Calculations on ordered ZrIrSb0.5As0.5 (P-4m2) (compare: mixture) with LDA yield a volume in LDA of 19.43 Å³ per atom and a formation energy in LDA of -0.933 eV per atom. Calculations on wurtz-stannite CdGeLi2S4 (at 300 K) with r2SCAN yield a lattice thermal conductivity (a) of 6.3 W/(m K), a lattice thermal conductivity (b) of 3.5 W/(m K) and a lattice thermal conductivity (c) of 5.1 W/(m K). Calculations on Mg2Sn2Bi (P21/m) with r2SCAN+rVV10 yield a formation energy of -0.05 eV/atom. With MS2, we obtain for HfNb2S2 (I4mm) a volume of 17.9 Å³/atom. Calculations on electrons in CdCu2SSnTe3 (Cm) with HSE06 + spin-orbit coupling yield a Seebeck coefficient at 900 K (doping 1e+18 per cm³) of -331 μV/K, a Seebeck coefficient at 900 K (doping 1e+19 per cm³) of -299 μV/K and a Seebeck coefficient at 900 K (doping 1e+20 per cm³) of -140 μV/K. Calculations on Li3Se6TlU2 (C2/m) with r2SCAN+rVV10 yield a site moments (U) of 1.97 μB. With r2SCAN, we obtain for CuGaMgRh (F-43m) an electrons per atom (filled shells, Ga 4p) of 2.8 and a band centre from the Fermi level (filled shells, Ga 4p) of -3.73 eV. Calculations on Y2(SO4)3 (C2/c) with HSE06 yield a calculated least direct gap of 7.42 eV and a calculated band gap with spin-orbit coupling of 7.37 eV. With r2SCAN+SOC, we obtain for the (001) surface of TaTi4C5 (I4/m) (4.3 Å film) a work function of 3.57 eV. With HSE06, we obtain for Tl3Br2Cl (Immm) a calculated band gap of 2.79 eV. With HSE06, we obtain for a (011) slab of N6Sr (Fddd) (terminated by N over N, N and Sr, from the bulk band edges) a surface electron affinity of 2.23 eV. Calculations on the orthorhombic IrGe(001)/tetragonal zirconia(001) interface with r2SCAN+rVV10 (remark: this method failed a lab check: work of separation) yield a work of separation of 0.908 J/m². With r2SCAN+rVV10, we obtain for tin selenide monolayer contacted by AuIn2(111) a unrelaxed work of separation of 0.672 J/m², a spacing of 2.64 Å, a work function of the contact of 4.21 eV and a change of vacuum level on adding the sheet of -0.134 eV. With r2SCAN, we obtain for La10N3Sn4 (I4/mmm) a reflectance (450 nm) of 41 %, a reflectance (550 nm) of 45 %, a reflectance (633 nm) of 43 % and a reflectance (650 nm) of 43 %. Calculations on CrB-type HfNi with r2SCAN yield a unscreened plasma energy of free electrons of 3.88 eV, a least unscreened plasma energy over polarisations of 3.55 eV, a lowest plasmon of 15.93 eV, a plasmonic quality −ε1/ε2 at 633 nm of 0.05, a sunlight absorbed by an opaque piece of 41 % and a daylight through a 10 nm film of 24 %. With r2SCAN+rVV10 shifted to the HSE06 gap, we obtain for C24H24N10O2Pd (P-1) an onset of direct absorption at 1 per μm of 3.06 eV, a calculated onset above band gap of 0.12 eV, an onset of direct absorption at 10 per μm of 4.04 eV, a direct absorption at 589 nm of 0.00 per μm and an efficiency of an ideal solar cell 0.5 μm thick by direct absorption of 3.3 %.